Simulation summary

r2SCAN with HSE06 band edges gives Mg on Al's site in BaSr2AlO4F (I4/mcm) (remark: further charges may be stable) a transition level above valence band (0/-1) of 1.34 eV and a transition level below conduction band (0/-1) of 4.77 eV. r2SCAN+rVV10 predicts that C7H10N2O6 (P21) has an electrons per atom (filled shells, N 2p) of 3.6 and a band centre from the valence band top (filled shells, N 2p) of -6.04 eV.